HfZrCN [P2/m] | rev-vdW-DF2 | unit cell volume: 98.27 Å³ | number of atoms in the cell: 8
Mg3La3Cu2AuZn3 [Imm2] | HSE06 | unit cell volume: 527.0 Å³ | number of formula units Z: 2
La2NBi [P4/nmm] | GGA-PBEsol | unit cell volume (8 atoms): 214.3 Å³
GeSi7C2 [Imm2] | HSE06 | unit cell volume: 313.4 Å³ | number of atoms in the cell: 20
PbSn2ZnSe4 [P2/m] | PET-OMat-S (machine-learned potential) | unit cell volume: 210.9 Å³ | number of formula units Z: 1 | volume per atom: 26.36 Å³
CrNbSe5 [P21/m] | r²SCAN+rVV10 | unit cell volume (Z = 2): 302.7 Å³ | volume per atom: 21.62 Å³
InGaAl2As2Sb2 [P2] | r²SCANh | unit cell volume: 216.8 Å³ | number of formula units Z: 1 | volume per atom: 27.10 Å³
Mn3ReGa4Si4 [I4mm] | GGA-PBEsol | unit cell volume: 299.9 Å³ | number of formula units Z: 2